Simulation summary

Crystal & Theory & Remark & Barrier height ΦBn [eV] & Barrier height ΦBp [eV] & expt. \\
\hline
R-3m NaErS2(10-14) contacted by P-6m2 TaN(10-11) & r2SCAN+rVV10 with HSE06 band edges & this method failed a lab check: a barrier's change between two metals on one substrate; 4f levels left out & 0.40 & 2.74 & - \\
Ag on Ge(001) & r2SCAN with HSE06 band edges & - & 0.701 & -0.0481 & Ag on Ge: Schottky barrier for electrons 0.54 eV (300 K, n-type, highest reported value) \\
P21/c La2SiO5(010) contacted by I4/mmm MoSi2(001) & r2SCAN+rVV10 with HSE06 band edges & this method failed a lab check: a barrier's change between two metals on one substrate & 2.10 & 4.14 & - \\
TiN(100) contact to 1L-PtTe2 & r2SCAN+rVV10 with HSE06 band edges & this method failed a lab check: a barrier's change between two contacts, against spectra & 0.466 & 0.185 & - \\
C2/c CaAl4O7(11-1) contacted by P63/mmc V2AlC(0001) & r2SCAN+rVV10 with HSE06 band edges & this method failed a lab check: a barrier's change between two metals on one substrate & 1.80 & 4.08 & - \\
NbAu2 on 3C-SiC(110) & r2SCAN with HSE06 band edges & this method failed its lab check & 0.40 & 1.82 & - \\
P63/mmc InGaO3(10-12) contacted by C2/m NbAs2(20-1) & r2SCAN+rVV10 with HSE06 band edges & this method failed a lab check: a barrier's change between two metals on one substrate & -0.07 & 3.37 & - \\
F-43m AlP(100) contacted by Pm-3m Ni3Si(100) & r2SCAN+rVV10 with HSE06 band edges & this method failed a lab check: a barrier's change between two metals on one substrate & 1.27 & 1.00 & - \\